When Hf1 K1 La1 O6 Ti1 (space group F-43m) is calculated with DFT (r2SCAN), the ΔE_f is -3.37 eV per atom. When dhcp Pr is calculated with DFT (r2SCAN), the ΔE_f is 0.00 eV per atom. When Ca1 Mg1 Sn5 (space group Cmmm) is calculated with DFT (r2SCAN), the ΔE_f is -0.13 eV per atom. We ran DFT (r2SCAN) on CoNiZrSi2 (space group F222) and found that its ΔE_f is -0.78 eV per atom. We ran DFT (r2SCAN) on Bi2CuPtO6 (space group P21/c) and found that its ΔE_f is -0.96 eV per atom. When La3 Mo1 N5 (space group I4/mcm) is calculated with DFT (r2SCAN), the ΔE_f is -1.39 eV per atom. We ran DFT (r2SCAN) on TiRu6Si5 (space group Cmmm) and found that its ΔE_f is -0.74 eV per atom. We ran MACE-MPA-0 (machine-learned potential) on Ba2 Co1 Mg4 Pt1 (space group C2/m) (2 + 2 superlattice) and found that its ΔE_f is -0.23 eV per atom.